Simulation summary

At the r²SCAN+rVV10 level, PHF4 (space group P212121) shows a volume per atom of 12 A^3/atom.

According to r²SCAN+rVV10, K2CeCl6 (space group C2/m) has a volume per atom of 30 A^3/atom.

At the r2SCAN meta-GGA level, IrGa2BiO8 (space group Cmmm, no. 65) shows a volume per atom of 11 A^3/atom.

At the DFT (PBEsol) level, NbScSe4 (space group P2/c, no. 13) shows a volume per atom of 23 A^3/atom.